Within QSGW, CdZn<sub>2</sub>Se<sub>3</sub> (space group P3m1, trigonal) (at 4.5 GPa) is found to have a computed min. direct gap of 2.651 eV.

Ti on Nb's site in Nb2Pd3Se8 (space group Pbam) was studied in r2SCAN with HSE06 band edges, where its E(0/-) - E<sub>VBM</sub> equals 0.09 eV and its E<sub>CBM</sub> - E(0/-) equals 0.91 eV.

Within r2SCAN+rVV10, Fm-3m Li2S(110) on Pm-3m BaSnO3(110) is found to have a separation work of 1.28 J m-2, a shortest nearest-neighbour distance across the interface of 1.95 Å and an interface dipole potential of 0.741 eV.

Ca<sub>2</sub>LaNi<sub>4</sub>Al<sub>2</sub> (space group C2/m, monoclinic) was studied in DFT-r2SCAN, where its Ca 3d projected DOS at the Fermi level (states/eV per Ca atom) equals 0.29, its La 5d projected DOS at the Fermi level (states/eV per La atom) equals 0.63, its La 4f projected DOS at the Fermi level (states/eV per La atom) equals 0.088, its Ni 3d projected DOS at the Fermi level (states/eV per Ni atom) equals 0.45 and its Al 3p projected DOS at the Fermi level (states/eV per Al atom) equals 0.66.